crystal	symmetry	functional	total magnetic moment per formula unit [μB]
Ni(NO3)2	P3221	r2SCAN+U+rVV10	0.00